tetragonal iron(II) fluoride (110)/tetragonal Na2HgO2(001) interface by r²SCAN+rVV10 with HSE06 band edges -> valence band offset (FeF2 relative to Na2HgO2) 1.21 eV, conduction band offset (FeF2 relative to Na2HgO2) 2.12 eV
Ag2Pd3Pt in No. 11 by r2SCAN meta-GGA -> unscreened Drude ħω_p 4.72 eV, lowest of the three principal unscreened plasma energies 3.70 eV, lowest plasmon energy 22.50 eV, plasmonic figure of merit −ε′/ε″ at 633 nm 0.61, fraction of incident sunlight absorbed by an opaque specimen 31 %, visible light transmission (VLT) through a 10 nm film 26 %
NSSe2Y4 in No. 10 by r2SCAN meta-GGA -> V_zz at the N nucleus -0.64 ×10²¹ V/m², N quadrupolar asymmetry parameter η_Q 0.20, modulus of the nitrogen nuclear quadrupole coupling e²Qq/h 0.314 MHz, N NQR frequency ν_NQR (highest line) 0.251 MHz, V_zz at the S nucleus -1.11 ×10²¹ V/m², S quadrupolar asymmetry parameter η_Q 0.83
CaO4Sc2 in No. 62 by r2SCAN meta-GGA -> stiffness coefficient c11 246 GPa, stiffness coefficient c12 79.8 GPa, stiffness coefficient c13 91.8 GPa, stiffness coefficient c22 354 GPa, stiffness coefficient c23 96.3 GPa, stiffness coefficient c33 304 GPa
TaMo in Pm-3m by DFT (PBEsol) -> density 14.10 g/cm3, avg. NN distance r_NN 2.767 Å, a-axis length 3.195 Å, ⟨d⟩ from the Ta site to its 8 NNs 2.767 Å
BaF6FeIn in No. 156 by LDA+U -> highest spin magnetic moment among all atomic sites 4.256 μ_B
CoMnZn2 in No. 123 by MACE-MPA-0 (machine-learned potential) -> formation energy per atom 0.0 eV atom⁻¹
Cd3BeS4 in P-43m, interstitial S by r²SCAN with HSE06 band edges -> unpaired electron count at charge +2 0.00, unpaired electron count at charge +1 1, unpaired electron count at charge 0 0.00, unpaired electron count at charge -2 0.00